Simulation summary

* monoclinic Ca4Si2Se7S (Pm): r2SCAN unit cell volume 358.5 Å³, number of formula units Z 1
* rhombohedral Al2GaIn2As5 (R3m): HISS unit cell volume (hexagonal axes, 30 atoms) 739.1 Å³
* Zn2FeTaO6 (R3): r2SCAN+U cell volume V (hexagonal axes) 320.1 Å³, number of atoms in the cell 30
* B2 YIn (Pm-3m): HSE06 unit cell volume (Z = 1) 53.01 Å³
* monoclinic CuPd6Sb (C2/m): r2SCAN unit cell volume 242.6 Å³, number of formula units Z 2
* cubic BiIn4Sb3 (P-43m): r2SCAN cell volume (Z = 1) 288.4 Å³
* trigonal K3NaSe2O6 (P-3m1): r2SCAN conventional cell volume 209.8 Å³, number of formula units Z 1
* monoclinic Al2YBN4 (Pm): PET-OMat-S (machine-learned potential) unit-cell volume (8 atoms) 98.55 Å³, volume per atom 12.32 Å³
* monoclinic CdTeI (C2/m): r2SCAN+rVV10 cell volume V (12 atoms) 445.4 Å³
* orthorhombic Al3NiPtCu (Amm2): PET-OMat-S (machine-learned potential) volume of the conventional unit cell 160.6 Å³, number of formula units Z 2, volume per atom 13.38 Å³
* trigonal Ta3NaK2O9 (P-3m1): MACE-MPA-0+D3(BJ) (machine-learned potential) cell volume V (15 atoms) 191.1 Å³
* orthorhombic ErTl2F5 (Immm): r2SCAN volume of the conventional unit cell 319.7 Å³, number of formula units Z 2, volume per atom 19.98 Å³
* ZnHg4S4Se (P1): PBEsol (remark: doubtful: two programs disagree under PBEsol) unit-cell volume (10 atoms) 247.9 Å³, volume per atom 24.79 Å³
* KSF5 (Cc): r2SCAN unit-cell volume (28 atoms) 431.8 Å³
* rhombohedral RuLaBa2O6 (R-3): LDA (remark: not the ground state) cell volume V (hexagonal axes) 447.8 Å³, number of formula units Z 3
* Mg2PtGa (P63/mmc): r2SCAN unit cell volume 141.6 Å³, number of formula units Z 2